Computed values

SevenNet-0 (machine-learned potential) run on AgPd2RhSc4 (R-3m), (10-10) surface, 4.0 Å thick film finished: E_surf = 1.20 J m⁻²
rigid-ion Morse (force field) run on Mg2GeO4 (Imma), lattice fixed to that of Mg2SiO4 finished: lowest optical-branch frequency at the BZ center (negative for an imaginary mode) = 163.6 1/cm
r²SCAN run on ordered Ta0.8Nb0.2 (I4/m) finished: average Bader charge of Ta = -0.03 e, average Bader charge of Nb = 0.11 e
r2SCAN shifted to the HSE06 gap run on monoclinic RbH2PO4 (P21/m) finished: direct absorption onset at α = 1 μm⁻¹ = 8.52 eV, calculated absorption threshold measured from the band-gap energy = 1.45 eV, direct absorption onset at α = 10 μm⁻¹ = 9.16 eV, 589 nm absorption coefficient due to k-conserving transitions = 0.00 per μm, ideal solar cell efficiency for a 0.5 μm thick absorber with direct absorption only = 0.0 %
r²SCAN run on CrPt3Cu2 (Cmmm) finished: average volume per atom = 13.7 Å3/atom
r2SCAN with HSE06 band edges run on Ca6K2Si4O15 (P2/c), V_{Ca}, 2e site, x = 0, y = 0.7, z = 0.25, in the growth limit that most favours the defect (remark: further charges may be stable) finished: defect formation energy at the valence band maximum (q = +1) = 4.65 eV, defect formation energy at the valence band maximum (q = 0) = 4.35 eV, defect formation energy at the valence band maximum (q = -1) = 4.43 eV, defect formation energy at the valence band maximum (q = -2) = 6.32 eV
r²SCAN run on PdCu5Al2 (P4/mmm) finished: modulus of rigidity = 48 GPa, Young's modulus = 132 GPa
r²SCAN run on AlNa3As2 (Ibam) finished: modulus of rigidity = 15.2 GPa, Young's modulus = 37.9 GPa, transverse contraction ratio = 0.25, volumetric mass density = 2.82 g/cm³, K = 23.8 GPa, universal anisotropy index A^U = 0.84 [observed: density 2.8 g/cm³ (orthorhombic, calculated from lattice parameters, X-ray)]